Calculated properties

Crystal & Symmetry & Method & Result \\
\hline
CrCo$_{3}$Ni$_{4}$ & No. 139 & r²SCAN with spin–orbit coupling & orbital contribution to the Ni magnetic moment with spins oriented along the c axis 0.032 μB; orbital magnetic moment of nickel with spins along the a axis 0.025 μB \\
Ta$_{2}$CrRu$_{5}$B$_{2}$ & No. 127 & r²SCAN with spin–orbit coupling & orbital contribution to the Ta magnetic moment with spins oriented along the c axis 0.000 μB; orbital magnetic moment of tantalum with spins along the a axis -0.004 μB; orbital magnetic moment of chromium with spins along the a axis -0.005 μB \\